Calculated properties

compound  space group  system  method  result
Bi2MnTe4  R-3m  -  r²SCAN+rVV10  theoretical density 7.30 g/cm³; formation energy ΔE_cp relative to the most competing phases 12 meV per atom; E_coh 2.99 eV per atom
MgPd5Cu4  P4/mmm  -  r²SCAN  maximum ρλ over the transport axes 16.3 ×10⁻¹⁶ Ω m²
Tl3Nd2SmSe6  C2/m  -  r²SCAN+rVV10  energy separation ΔE to the next valence band 1.03 eV
WRu3  I4/mmm  -  r²SCAN  density of states at the Fermi level 0.77 per eV per atom
V2RuPt  Cmmm  -  r²SCAN  shear modulus μ 122 GPa; Young's modulus E 314 GPa; Poisson ratio (ν) 0.29; theoretical density 12 g/cm³; incompressibility K 244 GPa; universal anisotropy 0.50
Ag6ZnF8  R-3  -  r²SCAN  vibrational contribution to the free energy at 50 K 30 meV per atom; vibrational contribution to the free energy at 100 K 24 meV per atom; vibrational contribution to the free energy at 200 K 2 meV per atom; vibrational contribution to the free energy at 298 K -31 meV per atom; vibrational contribution to the free energy at 600 K -176 meV per atom; vibrational contribution to the free energy at 1000 K -427 meV per atom
SrAs2O6  P-31m  O_i defect  r²SCAN with HSE06 band edges  zero-phonon energy for electron capture at a centre of charge +1 3.86 eV; Franck–Condon shift for electron capture at charge +1 1.51 eV; peak photon energy emitted if electron capture by the +1 charge state is radiative 2.35 eV; free-to-bound emission linewidth at 300 K (electron capture in charge state +1) 0.84 eV
TaMoFe4  P63mc  double counting: fixed, bands: pbesol, kelvin: 600  PBEsol+DMFT at 600 K with a fixed double counting  spectral weight on magnetic ions normalised to the total at the poorer edge of the DMFT energy gap, assigned 0 if there is no gap or a broad band sets it 0.00 %
CrGeS3  R-3  -  r²SCAN+rVV10  E_f -0.68 eV per atom
Ta2Nb5  R-3m  -  r²SCAN  average Bader volume of Ta 18.9 Å^3; average Bader volume of Nb 17.7 Å^3
SrY2O4  Pnma  -  r²SCAN shifted to the HSE06 gap  E_onset (direct absorption, α = 1/μm) 5.96 eV; calculated optical absorption onset relative to E_g 0.66 eV; E_onset (direct absorption, α = 10/μm) 6.46 eV; optical absorption coefficient for vertical transitions at a wavelength of 589 nm 0.00 per μm; ideal solar conversion efficiency of a 0.5 micron thick PV cell without phonon-assisted absorption 0.0 %
B2Al2PSb2As  C2  -  GGA-PBEsol  E_f 0.11 eV per atom
Sr2Zn2AsP2  C2/m  -  r²SCAN  electron effective mass m_e* along the b direction 0.24 m_e; electron effective mass at 18° from c* 0.47 m_e; electron effective mass at 18° from the a axis 2.2 m_e
MnSnO(PO4)  P-1  -  r²SCAN+U  EFG V_zz (P) -1.95 ×10²¹ V/m²; asymmetry parameter η of the P EFG tensor 0.91
LiBeBO3  P-1  -  r²SCAN  first-neighbor distance r(B–O) 1.35 angstrom; first-neighbor distance r(Be–O) 1.57 angstrom; first-neighbor distance r(Li–O) 1.87 angstrom
2H-WS2  -  strained +2.25% in shear between [11-20] and [0001]  BEEF-vdW  wavenumber of the lowest-lying optical phonon at the Brillouin zone centre (negative if imaginary) 13.21 cm⁻¹